DFT results

rhombohedral HgP2 (mercury phosphide) (space group R3m), (0001) face, P termination above P and Hg, from the bulk band edges by r2SCAN+rVV10 => E_vac − E_CBM 4.7 eV
monoclinic Rb2CaPaSe4 (rubidium calcium protactinium selenide) (space group P2/m) by r2SCAN+rVV10 => volume 31 A^3/atom
cubic Mn-Co-Pb compound Mn2CoPb (space group F-43m) by DFT (LDA) => magnetization M 1.9 μB per atom
Zr4N3 (space group C2/m) by DFT-r2SCAN => vibrational Helmholtz energy A_vib at 50 K 59 meV per atom, vibrational Helmholtz energy A_vib at 100 K 57 meV per atom, vibrational Helmholtz energy A_vib at 200 K 48 meV per atom, vibrational Helmholtz energy A_vib at 298 K 31 meV per atom, vibrational Helmholtz energy A_vib at 600 K -59 meV per atom, vibrational Helmholtz energy A_vib at 1000 K -236 meV per atom
monoclinic BiInS3 (bismuth indium sulfide) (space group P2_1/m) by r2SCAN + SOC (remark: The undoped crystal's own electrons and holes change the coefficient by 10 μV/K or more up to 10¹⁸ per cm³ at 900 K, and the second set's often at heavier doping and lower temperature too. Those values hang on the gap, and on giving electrons and holes the same relaxation time. r2SCAN usually makes a gap too narrow. HSE06 gives these bands a gap of 1.39 eV) => thermopower S (undoped, best-conducting direction, 600 K) -464 uV/K, thermopower S (undoped, best-conducting direction, 900 K) -286 uV/K, Seebeck coefficient S of the undoped material at 600 K along the axis of second-highest conductivity -103 uV/K, Seebeck coefficient S of the undoped material at 900 K along the axis of second-highest conductivity 18 uV/K, zero-doping Seebeck coefficient at 900 K in the third most conductive principal direction 158 uV/K
monoclinic BaNiScTe3 (barium nickel scandium telluride) (space group C2/m) by DFT-HSE06 => largest unsigned sphere-projected magnetic moment among nickel sites 0.93 μB
triclinic ZnGaAlTe3Se (space group P1) by r2SCAN and r2SCAN+rVV10 (remark: signs depend on the cell's orientation) => ionic Pockels tensor component r63^ion 0.26 pm/V, ionic Pockels tensor component r41^ion 0.17 pm/V, ionic Pockels tensor component r52^ion 0.16 pm/V, ionic Pockels tensor component r23^ion 0.31 pm/V, ionic Pockels tensor component r42^ion -0.13 pm/V, ionic Pockels tensor component r43^ion 0.21 pm/V
monoclinic Ca2FeSbO6 (space group P2_1/m) by r2SCAN+U => ∂Eg/∂p 3.9 meV/GPa, computed dE_g/d ln V -0.65 eV, computed change in the smallest direct energy gap per unit volumetric strain -0.65 eV, log-log slope of magnetic moment versus volume 0.02, bulk modulus under hydrostatic loading 166 GPa